Computed values

Crystal & Space group & System & Theory & Remark & E_surf [J/m^2] \\
\hline
Sr2MgHgP2F2 (112) & P-4m2 & - & r2SCAN+rVV10 & - & 0.95 \\
half-Heusler LuPtSb (331) & - & - & r2SCAN meta-GGA & may be polar & 1.44 \\
Rb2S5 (001) & P212121 & S-terminated, with RbS beneath & r2SCAN+rVV10 & - & 0.21 \\
YMn2B2 (001) & I4/mmm & - & r2SCAN meta-GGA & - & 2.32 \\
Ti2VO4 & Fdd2 & (111) surface & r2SCAN meta-GGA & - & 1.42 \\
Y6RuI10 (001) & P-1 & I-terminated, with I and I beneath & r2SCAN+rVV10 & - & 0.19 \\
MnIr2 (001) & Cm & - & r2SCAN+rVV10 & - & 2.93 \\
VP (105) & I41md & - & r2SCAN meta-GGA & - & 2.26 \\
NbNiGe2 (001) & P4/nmm & - & r2SCAN meta-GGA & - & 1.87 \\
MgHf3B8 (011) & Pmmm & - & r2SCAN meta-GGA & - & 2.69 \\
AgAlSe2 (11-20) & R-3m & 3.7-Å-thick slab & r2SCAN meta-GGA & - & 0.11 \\
La2RhAl3 & P63/mmc & (10-10) surface, ending in 2 La over Al & r2SCAN meta-GGA & - & 1.03 \\
LuAlO3 (21-30) & P63cm & - & r2SCAN meta-GGA & - & 1.18 \\
Ca6HfO8 & Fm-3m & (111) surface & r2SCAN meta-GGA & - & 1.60 \\
CeHf3O8 (-112) & P-1 & - & r2SCAN meta-GGA & - & 1.19 \\
VSCl (401) & C2/m & - & r2SCAN+rVV10 & - & 0.25 \\
Nb2IrAl3 (10-10) & P63/mmc & 8.9-Å-thick slab & CHGNet 0.3.0 (machine-learned potential) & - & 1.08 \\
HgCdTe2 & Pbam & (601) surface & r2SCAN meta-GGA & - & 0.17 \\
MgSnP2 (210) & Pna21 & - & r2SCAN meta-GGA & - & 0.79 \\
CrIr4 & I4/m & (001) surface, 7.5 Å film & GGA-PBEsol & - & 3.39 \\
Sc2GeO5 (102) & Pnma & - & r2SCAN meta-GGA & - & 1.03 \\
Ta2Mo2C3 (001) & C2/m & - & r2SCAN meta-GGA & - & 2.35 \\
RhNi3 (100) & I4/mmm & 3.5-Å-thick slab & r2SCAN meta-GGA & doubtful: it includes the strain energy of another functional's geometry & 2.40 \\
SiS (210) & Pnma & - & r2SCAN+D4 & - & 0.18 \\